r2SCAN+U gives triplite-type Co2PO4F (remark: has imaginary modes; without LO-TO splitting) an ω_max(Γ) of 1121 cm^-1.